Q: What does PBEsol give for Rh3Cu in P-6m2?
A: The cell volume (4 atoms) is 52.54 Å³ and the volume per atom is 13.14 Å³.

Task: estimate the PBEsol result for lithium hexafluorohafnate in P-31m.
Answer: cell volume (Z = 1) 98.94 Å³

Q: What does r²SCAN+rVV10 give for vanadium phosphide in P-6m2?
A: The cell volume (2 atoms) is 26.31 Å³ and the volume per atom is 13.15 Å³.

Task: estimate the r2SCAN result for ScNbO3 in P-3m1.
Answer: cell volume (Z = 2) 107.8 Å³

Task: estimate the rev-vdW-DF2 result for GeSb2Se4 in R3m.
Answer: cell volume (hexagonal axes) 545.4 Å³ and number of atoms in the cell 21

Q: What does r²SCAN+rVV10 give for Ca5Zn2Bi5 in C2/m?
A: The cell volume is 695.0 Å³ and the number of atoms in the cell is 24.

Task: estimate the r2SCAN result for RhRu in P3m1.
Answer: cell volume (4 atoms) 54.53 Å³ and volume per atom 13.63 Å³

Q: What does r²SCAN+rVV10 give for COSe in R3m?
A: The cell volume (hexagonal axes) is 198.7 Å³ and the number of formula units Z is 3.